First-principles data

Q: What does PBE give for HfN₈Zr₇ in C2/m?
A: The unit cell volume is 388.7 Å³ and the number of formula units Z is 2.

Q: What does HSE06 give for pentacopper silicide in P-62m?
A: The unit cell volume (Z = 1) is 71.76 Å³.